DFT results

Formula	Symmetry	Functional	Result
LiGa(SeO3)2	I-42d	r2SCAN meta-GGA	rms displacement of Li along c at 298 K 0.120 Å; 298 K rms displacement ⟨u_⊥c²⟩^(1/2) of lithium atoms 0.171 Å; rms displacement of Ga along c at 298 K 0.077 Å; 298 K rms displacement ⟨u_⊥c²⟩^(1/2) of gallium atoms 0.083 Å; rms displacement of Se along c at 298 K 0.086 Å; 298 K rms displacement ⟨u_⊥c²⟩^(1/2) of selenium atoms 0.087 Å
MgTeO4	P2/c	r2SCAN meta-GGA	Mg a-axis RMS displacement at 298 K 0.075 Å; root-mean-square displacement of magnesium atoms along b at 298 K 0.075 Å; rms displacement of Mg along c at 298 K 0.069 Å; Te a-axis RMS displacement at 298 K 0.056 Å; root-mean-square displacement of tellurium atoms along b at 298 K 0.053 Å; rms displacement of Te along c at 298 K 0.050 Å
weberite-type Na2Te2O7	-	r2SCAN meta-GGA	Na a-axis RMS displacement at 298 K 0.117 Å; root-mean-square displacement of sodium atoms along b at 298 K 0.131 Å; rms displacement of Na along c at 298 K 0.125 Å; Te a-axis RMS displacement at 298 K 0.054 Å; root-mean-square displacement of tellurium atoms along b at 298 K 0.055 Å; rms displacement of Te along c at 298 K 0.058 Å
Cr2O(PO4)	C2/c	r2SCAN+U	O a-axis RMS displacement at 298 K 0.075 Å; root-mean-square displacement of oxygen atoms along b at 298 K 0.085 Å; rms displacement of O along c at 298 K 0.094 Å
double perovskite Sr2CaIrO6	-	r2SCAN meta-GGA	Sr a-axis RMS displacement at 298 K 0.090 Å; root-mean-square displacement of strontium atoms along b at 298 K 0.090 Å; rms displacement of Sr along c at 298 K 0.090 Å; Ca a-axis RMS displacement at 298 K 0.072 Å; root-mean-square displacement of calcium atoms along b at 298 K 0.071 Å; rms displacement of Ca along c at 298 K 0.073 Å
AgCrP2S6	P2/c	r2SCAN+rVV10	Ag a-axis RMS displacement at 298 K 0.218 Å; root-mean-square displacement of silver atoms along b at 298 K 0.144 Å; rms displacement of Ag along c at 298 K 0.208 Å; Cr a-axis RMS displacement at 298 K 0.107 Å; root-mean-square displacement of chromium atoms along b at 298 K 0.086 Å; rms displacement of Cr along c at 298 K 0.085 Å
NaAl(AsO4)F	C2/c	r2SCAN meta-GGA	Na a-axis RMS displacement at 298 K 0.113 Å; root-mean-square displacement of sodium atoms along b at 298 K 0.084 Å; rms displacement of Na along c at 298 K 0.154 Å; Al a-axis RMS displacement at 298 K 0.067 Å; root-mean-square displacement of aluminum atoms along b at 298 K 0.063 Å; rms displacement of Al along c at 298 K 0.063 Å
Cs4K2CuSi2O8	P42/mnm	r2SCAN meta-GGA	rms displacement of Si along c at 298 K 0.093 Å; 298 K rms displacement ⟨u_⊥c²⟩^(1/2) of silicon atoms 0.104 Å; rms displacement of O along c at 298 K 0.125 Å; 298 K rms displacement ⟨u_⊥c²⟩^(1/2) of oxygen atoms 0.133 Å
NbCoB2	Pnma	r2SCAN meta-GGA	B a-axis RMS displacement at 298 K 0.063 Å; root-mean-square displacement of boron atoms along b at 298 K 0.059 Å; rms displacement of B along c at 298 K 0.064 Å
Tm2Cu2O5	Pna21	r2SCAN meta-GGA	Tm a-axis RMS displacement at 298 K 0.070 Å; root-mean-square displacement of thulium atoms along b at 298 K 0.063 Å; rms displacement of Tm along c at 298 K 0.071 Å; Cu a-axis RMS displacement at 298 K 0.069 Å; root-mean-square displacement of copper atoms along b at 298 K 0.095 Å; rms displacement of Cu along c at 298 K 0.070 Å
thulium oxide iodide	P4/nmm	r2SCAN+rVV10	rms displacement of Tm along c at 298 K 0.093 Å; 298 K rms displacement ⟨u_⊥c²⟩^(1/2) of thulium atoms 0.070 Å; rms displacement of O along c at 298 K 0.101 Å; 298 K rms displacement ⟨u_⊥c²⟩^(1/2) of oxygen atoms 0.072 Å; rms displacement of I along c at 298 K 0.105 Å; 298 K rms displacement ⟨u_⊥c²⟩^(1/2) of iodine atoms 0.118 Å
NiPdGaF6	C2/c	r2SCAN+U	Ga a-axis RMS displacement at 298 K 0.093 Å; root-mean-square displacement of gallium atoms along b at 298 K 0.092 Å; rms displacement of Ga along c at 298 K 0.117 Å; F a-axis RMS displacement at 298 K 0.119 Å; root-mean-square displacement of fluorine atoms along b at 298 K 0.122 Å; rms displacement of F along c at 298 K 0.137 Å
MnSbSe2Br	Pnma	r2SCAN+rVV10	Mn a-axis RMS displacement at 298 K 0.119 Å; root-mean-square displacement of manganese atoms along b at 298 K 0.127 Å; rms displacement of Mn along c at 298 K 0.129 Å; Sb a-axis RMS displacement at 298 K 0.118 Å; root-mean-square displacement of antimony atoms along b at 298 K 0.114 Å; rms displacement of Sb along c at 298 K 0.130 Å
Sr2ZnSbP	Cmc21	r2SCAN+rVV10	Sr a-axis RMS displacement at 298 K 0.104 Å; root-mean-square displacement of strontium atoms along b at 298 K 0.101 Å; rms displacement of Sr along c at 298 K 0.113 Å; Zn a-axis RMS displacement at 298 K 0.097 Å; root-mean-square displacement of zinc atoms along b at 298 K 0.127 Å; rms displacement of Zn along c at 298 K 0.115 Å
copper diarsenate	C2/c	r2SCAN meta-GGA	O a-axis RMS displacement at 298 K 0.132 Å; root-mean-square displacement of oxygen atoms along b at 298 K 0.104 Å; rms displacement of O along c at 298 K 0.137 Å
Bi2NiAlO6	R3	r2SCAN+U	rms displacement of Bi along c at 298 K 0.072 Å; 298 K rms displacement ⟨u_⊥c²⟩^(1/2) of bismuth atoms 0.071 Å; rms displacement of Ni along c at 298 K 0.070 Å; 298 K rms displacement ⟨u_⊥c²⟩^(1/2) of nickel atoms 0.066 Å; rms displacement of Al along c at 298 K 0.071 Å; 298 K rms displacement ⟨u_⊥c²⟩^(1/2) of aluminum atoms 0.064 Å
Y2ZrO5	Pnma	r2SCAN meta-GGA	Y a-axis RMS displacement at 298 K 0.061 Å; root-mean-square displacement of yttrium atoms along b at 298 K 0.060 Å; rms displacement of Y along c at 298 K 0.062 Å; Zr a-axis RMS displacement at 298 K 0.055 Å; root-mean-square displacement of zirconium atoms along b at 298 K 0.049 Å; rms displacement of Zr along c at 298 K 0.056 Å
RbTbZnTe3	Cmcm	r2SCAN+rVV10	Zn a-axis RMS displacement at 298 K 0.128 Å; root-mean-square displacement of zinc atoms along b at 298 K 0.147 Å; rms displacement of Zn along c at 298 K 0.121 Å; Te a-axis RMS displacement at 298 K 0.109 Å; root-mean-square displacement of tellurium atoms along b at 298 K 0.124 Å; rms displacement of Te along c at 298 K 0.117 Å
Sr2AgAuO4	C2/m	r2SCAN meta-GGA	Ag a-axis RMS displacement at 298 K 0.092 Å; root-mean-square displacement of silver atoms along b at 298 K 0.103 Å; rms displacement of Ag along c at 298 K 0.137 Å; Sr a-axis RMS displacement at 298 K 0.085 Å; root-mean-square displacement of strontium atoms along b at 298 K 0.101 Å; rms displacement of Sr along c at 298 K 0.090 Å
MgBeSi2As4	I-4	r2SCAN meta-GGA	rms displacement of Mg along c at 298 K 0.107 Å; 298 K rms displacement ⟨u_⊥c²⟩^(1/2) of magnesium atoms 0.102 Å; rms displacement of Be along c at 298 K 0.102 Å; 298 K rms displacement ⟨u_⊥c²⟩^(1/2) of beryllium atoms 0.102 Å; rms displacement of Si along c at 298 K 0.081 Å; 298 K rms displacement ⟨u_⊥c²⟩^(1/2) of silicon atoms 0.085 Å
Er2Mg2Ru	I4/mmm	r2SCAN meta-GGA	rms displacement of Er along c at 298 K 0.095 Å; 298 K rms displacement ⟨u_⊥c²⟩^(1/2) of erbium atoms 0.085 Å; rms displacement of Mg along c at 298 K 0.117 Å; 298 K rms displacement ⟨u_⊥c²⟩^(1/2) of magnesium atoms 0.119 Å; rms displacement of Ru along c at 298 K 0.099 Å; 298 K rms displacement ⟨u_⊥c²⟩^(1/2) of ruthenium atoms 0.074 Å
MoRu3	P63/mmc	r2SCAN meta-GGA	rms displacement of Mo along c at 298 K 0.061 Å; 298 K rms displacement ⟨u_⊥c²⟩^(1/2) of molybdenum atoms 0.056 Å; rms displacement of Ru along c at 298 K 0.056 Å; 298 K rms displacement ⟨u_⊥c²⟩^(1/2) of ruthenium atoms 0.052 Å
FrAuSiS3	C2/m	r2SCAN+rVV10	Si a-axis RMS displacement at 298 K 0.146 Å; root-mean-square displacement of silicon atoms along b at 298 K 0.137 Å; rms displacement of Si along c at 298 K 0.131 Å; S a-axis RMS displacement at 298 K 0.163 Å; root-mean-square displacement of sulfur atoms along b at 298 K 0.149 Å; rms displacement of S along c at 298 K 0.146 Å
potassium metaantimonate	R-3	r2SCAN meta-GGA	rms displacement of K along c at 298 K 0.104 Å; 298 K rms displacement ⟨u_⊥c²⟩^(1/2) of potassium atoms 0.117 Å; rms displacement of Sb along c at 298 K 0.082 Å; 298 K rms displacement ⟨u_⊥c²⟩^(1/2) of antimony atoms 0.067 Å; rms displacement of O along c at 298 K 0.095 Å; 298 K rms displacement ⟨u_⊥c²⟩^(1/2) of oxygen atoms 0.093 Å